Within GGA-PBEsol, Li2ScCu2As2 (R-3m) is found to have a conventional cell volume (hexagonal axes) of 301.6 Å³ and a number of formula units Z of 3.
Within r2SCAN+rVV10, Rh2OS2 (Ibca) is found to have a cell volume V of 1165 Å³ and a number of formula units Z of 16.
ZnHg$_{3}$Se$_{4}$ (Amm2) was studied in AM05, where its cell volume equals 464.6 Å³ and its number of atoms in the cell equals 16.
CuAuZn4 (C2/m) was studied in r²SCAN, where its conventional cell volume (Z = 2) equals 181.6 Å³ and its volume per atom equals 15.13 Å³.
Within BLYP, Rh$_{2}$In$_{2}$Sn (P$\bar{3}$m1) is found to have a conventional cell volume (5 atoms) of 107.1 Å³.
Within HSE, KGaC (P6$_{3}$/mmc) is found to have a cell volume (6 atoms) of 108.7 Å³.
Within BEEF-vdW, BaOs$_{4}$B$_{4}$ (P4$_{2}$/n) is found to have a volume of the unit cell of 242.8 Å³ and a number of formula units Z of 2.
Within r²SCAN, CoZn (P4/mmm) (remark: doubtful: it relaxed to a cell whose proportions differ from the given one's by over 8%) is found to have a unit cell volume (Z = 1) of 24.23 Å³.
InAl$_{3}$Sb$_{2}$As$_{2}$ (Amm2) was studied in HISS, where its cell volume equals 431.2 Å³ and its number of formula units Z equals 2.
Within EAM (force field), TaNi2 (I4/mmm) (remark: doubtful: it relaxed to a cell whose proportions differ from the given one's by over 8%) is found to have a volume of the conventional unit cell (6 atoms) of 76.39 Å³ and a volume per atom of 12.73 Å³.
SrMgSi (Pnma) was studied in GGA-PBEsol, where its conventional cell volume (Z = 4) equals 295.7 Å³.
SnHfGe2 (R3m) was studied in GGA-PBE, where its cell volume V (hexagonal axes, 12 atoms) equals 354.0 Å³.